DFT results

compound  space group  method  remark  result
GeO8Si3  #143  AM05  -  unit cell volume 189.5 Å³; number of formula units Z 1; volume per atom 15.79 Å³
CsLiSe2Zn  #119  rSCAN  -  unit cell volume 259.5 Å³; number of formula units Z 2; volume per atom 25.95 Å³
beta-TeO2  Pbca  r²SCAN+D4  -  unit cell volume 370.3 Å³; number of formula units Z 8
YCoAl4  Pmma  DFT (r2SCAN)  -  unit cell volume 202.1 Å³; number of atoms in the cell 12
zinc-blende ZnSe  F-43m  LAK  -  unit cell volume (Z = 4) 190.1 Å³
NTiV  #129  SevenNet-0 (machine-learned potential)  -  unit cell volume 65.99 Å³; number of atoms in the cell 6
Ba3O6Te  #87  DFT (r2SCAN)  -  unit cell volume 1675 Å³; number of atoms in the cell 100
AlH6Li2Mn  #14  DFT (r2SCAN)  -  unit cell volume 140.4 Å³; number of formula units Z 2; volume per atom 7.020 Å³
AlGaMn2Si2  #99  HSEsol  -  unit cell volume 69.60 Å³; number of formula units Z 1
ScCuZnIn  F-43m  DFT (r2SCAN)  -  unit cell volume 269.9 Å³; number of formula units Z 4
CrMo3  #225  PET-OMAD-S (machine-learned potential)  -  unit cell volume (Z = 4) 229.8 Å³
pyrite-type PtSb2  #205  SevenNet-l3i5 (machine-learned potential)  -  unit cell volume (Z = 4) 281.2 Å³; volume per atom 23.43 Å³
ordered Fe2Sb0.5P0.5  #99  DFT-PBE  -  unit cell volume 81.00 Å³; number of atoms in the cell 6; volume per atom 13.50 Å³
AgAl2Cu  #160  HISS  -  unit cell volume (hexagonal axes) 182.1 Å³; number of formula units Z 3
ordered Ga0.6Al0.4P  #160  DFT-PBE  -  unit cell volume (hexagonal axes) 626.1 Å³; number of atoms in the cell 30
Mn  #229  PET-OMat-S (machine-learned potential)  not the ground state  unit cell volume 22.61 Å³; number of atoms in the cell 2
InMg2  #59  mBEEF  -  unit cell volume (Z = 2) 135.1 Å³
TmMg3  Pm-3m  DFT-PBE  -  unit cell volume (4 atoms) 99.44 Å³; volume per atom 24.86 Å³
V2MnB2  P4/mbm  DFT (r2SCAN)  -  unit cell volume 92.20 Å³; number of atoms in the cell 10
AsBCa3O3  #194  DFT (LDA)  -  unit cell volume 258.6 Å³; number of formula units Z 2; volume per atom 16.17 Å³
Mo3N4W  #156  DFT-PBEsol  -  unit cell volume 92.13 Å³; number of formula units Z 1
HfTaN2  P-6m2  DFT-PBEsol  -  unit cell volume 43.41 Å³; number of formula units Z 1
PbSn3Te4  #221  DFT-PBEsol  -  unit cell volume 264.1 Å³; number of formula units Z 1
NbS2Se2W  #187  PBE+D3(BJ)  -  unit cell volume (6 atoms) 114.9 Å³